First-principles data

When Ba4PbCl10 (R-3m, No. 166) is calculated with r2SCAN + spin-orbit coupling, the VB spin splitting is 0.00 meV, the k-linear spin-splitting coefficient of the valence band is 0.00 eV Å, the spin-orbit-induced spin splitting in the conduction band is 0.00 meV and the spin-splitting coefficient α for conduction electrons is 0.00 eV Å.
We ran r2SCAN + spin-orbit coupling on C11H12ClN3S2 (P-1) and found that its VB spin splitting is 0.00 meV, its k-linear spin-splitting coefficient of the valence band is 0.00 eV Å, its spin-orbit-induced spin splitting in the conduction band is 0.00 meV and its spin-splitting coefficient α for conduction electrons is 0.00 eV Å.
We ran r2SCAN + spin-orbit coupling on MgGaBr3 (Pnma) and found that its VB spin splitting is 0.00 meV, its k-linear spin-splitting coefficient of the valence band is 0.00 eV Å, its spin-orbit-induced spin splitting in the conduction band is 0.00 meV and its spin-splitting coefficient α for conduction electrons is 0.00 eV Å.
When Na2B2S5 (Pnma, No. 62) is calculated with r2SCAN + spin-orbit coupling, the VB spin splitting is 0.00 meV, the k-linear spin-splitting coefficient of the valence band is 0.00 eV Å, the spin-orbit-induced spin splitting in the conduction band is 0.00 meV and the spin-splitting coefficient α for conduction electrons is 0.00 eV Å.
We ran r2SCAN + spin-orbit coupling on Ba4ZrTi3O12 (I4mm, No. 107) and found that its VB spin splitting is 0.00 meV and its spin-orbit-induced spin splitting in the conduction band is 0.00 meV.
When K2ThGeTe4 (P2/m, No. 10) is calculated with r2SCAN + spin-orbit coupling, the VB spin splitting is 0.00 meV, the k-linear spin-splitting coefficient of the valence band is 0.00 eV Å, the spin-orbit-induced spin splitting in the conduction band is 0.00 meV and the spin-splitting coefficient α for conduction electrons is 0.00 eV Å.
When TaSbO5 (C2/c) is calculated with r2SCAN + spin-orbit coupling, the VB spin splitting is 0.00 meV, the k-linear spin-splitting coefficient of the valence band is 0.00 eV Å, the spin-orbit-induced spin splitting in the conduction band is 0.00 meV and the spin-splitting coefficient α for conduction electrons is 0.00 eV Å.
We ran r2SCAN + spin-orbit coupling on C16H12FIO2S (P-1, No. 2) and found that its VB spin splitting is 0.00 meV, its k-linear spin-splitting coefficient of the valence band is 0.00 eV Å, its spin-orbit-induced spin splitting in the conduction band is 0.00 meV and its spin-splitting coefficient α for conduction electrons is 0.00 eV Å.
When Cs2RbK3H6 (C2/m, No. 12) is calculated with r2SCAN + spin-orbit coupling, the VB spin splitting is 0.00 meV, the k-linear spin-splitting coefficient of the valence band is 0.00 eV Å, the spin-orbit-induced spin splitting in the conduction band is 0.00 meV and the spin-splitting coefficient α for conduction electrons is 0.00 eV Å.
We ran r2SCAN + spin-orbit coupling on RbClO3 (R3m, No. 160) and found that its VB spin splitting is 0.00 meV and its spin-orbit-induced spin splitting in the conduction band is 0.00 meV.
When NaBiF6 (R-3, No. 148) is calculated with r2SCAN + spin-orbit coupling, the VB spin splitting is 0.00 meV, the k-linear spin-splitting coefficient of the valence band is 0.00 eV Å, the spin-orbit-induced spin splitting in the conduction band is 0.00 meV and the spin-splitting coefficient α for conduction electrons is 0.00 eV Å.
We ran r2SCAN + spin-orbit coupling on Na3Sc2InO6 (C2/m) and found that its VB spin splitting is 0.00 meV, its k-linear spin-splitting coefficient of the valence band is 0.00 eV Å, its spin-orbit-induced spin splitting in the conduction band is 0.00 meV and its spin-splitting coefficient α for conduction electrons is 0.00 eV Å.
When HgAsO3 (P-31m, No. 162) is calculated with r2SCAN + spin-orbit coupling, the VB spin splitting is 0.00 meV, the k-linear spin-splitting coefficient of the valence band is 0.00 eV Å, the spin-orbit-induced spin splitting in the conduction band is 0.00 meV and the spin-splitting coefficient α for conduction electrons is 0.00 eV Å.
When RaMgCr2O8 (P-3m1, No. 164) is calculated with r2SCAN + spin-orbit coupling, the VB spin splitting is 0.00 meV, the k-linear spin-splitting coefficient of the valence band is 0.00 eV Å, the spin-orbit-induced spin splitting in the conduction band is 0.00 meV and the spin-splitting coefficient α for conduction electrons is 0.00 eV Å.
When CdGaCl5 (C2/c) is calculated with r2SCAN + spin-orbit coupling, the VB spin splitting is 0.00 meV, the k-linear spin-splitting coefficient of the valence band is 0.00 eV Å, the spin-orbit-induced spin splitting in the conduction band is 0.00 meV and the spin-splitting coefficient α for conduction electrons is 0.00 eV Å.
When Rb2MgZnF6 (Fm-3m, No. 225) is calculated with r2SCAN + spin-orbit coupling, the VB spin splitting is 0.00 meV, the k-linear spin-splitting coefficient of the valence band is 0.00 eV Å, the spin-orbit-induced spin splitting in the conduction band is 0.00 meV and the spin-splitting coefficient α for conduction electrons is 0.00 eV Å.